DFT results

Task: estimate the PBEsol result for SrBa2Te3 [P-3m1, No. 164].
Answer: cell volume 239.0 Å³ and number of formula units Z 1

Task: estimate the r2SCAN result for RhPt5Pd4 [P4/mmm].
Answer: unit cell volume (10 atoms) 149.5 Å³

Q: What does r2SCAN+rVV10 give for ZrMg2Br6 [P2_1/m, No. 11]?
A: The unit cell volume (18 atoms) is 474.3 Å³ and the volume per atom is 26.35 Å³.

Q: What does r2SCAN+D3(BJ) give for TiZrTe4 [P2/m, No. 10]?
A: The volume of the conventional unit cell is 173.0 Å³, the number of formula units Z is 1 and the volume per atom is 28.84 Å³.

Q: What does PBE give for Hf2CaBaO6 [I-42m, No. 121]?
A: The cell volume is 280.3 Å³ and the number of formula units Z is 2.

Q: What does PET-OMat-S (machine-learned potential) give for SnAuCdLi [F-43m, No. 216]?
A: The cell volume is 318.7 Å³ and the number of formula units Z is 4.

Task: estimate the r2SCAN+rVV10 result for Ba3IrC [Cmcm].
Answer: unit cell volume (Z = 4) 786.8 Å³

Task: estimate the r2SCAN result for Al2SeO6 [P-31m, No. 162].
Answer: unit cell volume (Z = 1) 76.77 Å³

Q: What does r2SCAN+rVV10 give for Hg2NaRbSb2 [P-3m1, No. 164]?
A: The unit cell volume is 187.1 Å³, the number of atoms in the cell is 6 and the volume per atom is 31.18 Å³.

Q: What does r2SCAN give for Sn2Na6S7 [C2/c, No. 15]?
A: The unit cell volume is 1480 Å³, the number of formula units Z is 4 and the volume per atom is 24.66 Å³.

Q: What does PET-OMat-S (machine-learned potential) give for GaAlIn2As4 [Pm, No. 6]?
A: The volume of the unit cell (8 atoms) is 212.0 Å³.

Task: estimate the SevenNet-l3i5 (machine-learned potential) result for FeEuGe3 [I4mm, No. 107].
Answer: unit cell volume (10 atoms) 187.5 Å³

Q: What does r2SCAN give for IrAgS2 [P2/c, No. 13]?
A: The unit cell volume is 152.2 Å³ and the number of formula units Z is 2.

Q: What does PBEsol give for NiMoHf [Imma, No. 74]?
A: The cell volume (12 atoms) is 186.0 Å³.

Q: What does r2SCAN give for GaHf4Ge3Te4 [P-42m]?
A: The cell volume (12 atoms) is 283.6 Å³.

Q: What does r2SCAN give for Ga2HgS2Se2 [C2, No. 5]?
A: The unit cell volume (Z = 2) is 342.9 Å³.